Calculated properties

HSE06 fit to orders predicts that CsCo3O6 in C2/m (transition: Néel) has a Curie-Weiss temperature from HSE06 energy mapping of -88 K.